Computed values

With DFT-r2SCAN, we obtain for LaWRu4Ge3 (No. 107) a unit cell volume (18 atoms) of 301.0 Å³. Calculations on CuNbOCl4 (No. 85) with r2SCAN+rVV10 yield a unit cell volume (Z = 2) of 281.0 Å³ and a volume per atom of 20.07 Å³. With rigid-ion Morse (force field), we obtain for Sr3CaSn2O8 (No. 38) a unit-cell volume of 411.7 Å³, a number of formula units Z of 2 and a volume per atom of 14.70 Å³. With DFT-r2SCAN, we obtain for BaMgS4 (No. 125) a cell volume (12 atoms) of 265.6 Å³. With DFT-HSE06, we obtain for Fe3As (No. 221) a cell volume V of 52.32 Å³ and a number of formula units Z of 1. With DFT-PBEsol, we obtain for LiAgSc2S4 (I-4) a volume of the conventional unit cell of 363.1 Å³, a number of atoms in the cell of 16 and a volume per atom of 22.70 Å³. Calculations on YPo (No. 225) with DFT-PBEsol yield a unit cell volume of 244.4 Å³ and a number of atoms in the cell of 8. Calculations on In2AlGaP2As2 (P1) with DFT-HSE06 yield a unit cell volume of 387.2 Å³, a number of atoms in the cell of 16 and a volume per atom of 24.20 Å³. With MACE-MPA-0 (machine-learned potential), we obtain for B19 MoPt a unit cell volume of 60.82 Å³ and a number of atoms in the cell of 4. With SevenNet-0 (machine-learned potential), we obtain for InSbTe2 (No. 12) a conventional cell volume (8 atoms) of 270.2 Å³. With r2SCAN+U+rVV10, we obtain for Al2NbWO4Cl8 (No. 12) a unit cell volume (Z = 2) of 603.8 Å³. Calculations on Ba6SnNb4O18 (R-3m) with DFT-r2SCAN yield a unit-cell volume (hexagonal axes, Z = 3) of 1248 Å³. With DFT-PBE, we obtain for KNbF6 (No. 63) a cell volume (Z = 4) of 881.3 Å³ and a volume per atom of 27.54 Å³. Calculations on TaPt2Ni (No. 22) with DFT-PBEsol yield a cell volume V of 229.3 Å³ and a number of formula units Z of 4. With DFT-r2SCAN, we obtain for spinel ZnFe2O4 (Fd-3m) a unit cell volume (56 atoms) of 597.5 Å³ and a volume per atom of 10.67 Å³. Calculations on Mo2WIn3O12 (C2/m) with SevenNet-l3i5 (machine-learned potential) yield a volume of the unit cell of 456.8 Å³ and a number of formula units Z of 2.